Simulation summary

Calculations on NbPd9Ga2 in P4/mmm with r2SCAN yield a Nb 4d orbital occupancy per atom of 3.9, a centroid of the occupied Nb 4d PDOS (EF = 0) of -3.31 eV, a Pd 4d orbital occupancy per atom of 9.3, a centroid of the occupied Pd 4d PDOS (EF = 0) of -2.94 eV, a Ga 4s orbital occupancy per atom of 1.2 and a centroid of the occupied Ga 4s PDOS (EF = 0) of -6.33 eV.
Calculations on Sc4As3S in Cmmm with r2SCAN yield an average self-force constant of Sc of 114 N/m, an average self-force constant of As of 153 N/m and an average self-force constant of S of 107 N/m.
With r2SCAN, we obtain for Mg2GeSiN4 in Pmn21 a phonon free energy at 50 K of 91 meV atom⁻¹, a phonon free energy at 100 K of 90 meV atom⁻¹, a phonon free energy at 200 K of 86 meV atom⁻¹, a phonon free energy at 298 K of 76 meV atom⁻¹, a phonon free energy at 600 K of 15 meV atom⁻¹ and a phonon free energy at 1000 K of -118 meV atom⁻¹.
Calculations on Sr3MnN3 in P63/m (+0.5% biaxial strain in the (0001) plane) with PBEsol yield a computed band gap Eg of 0.0 eV.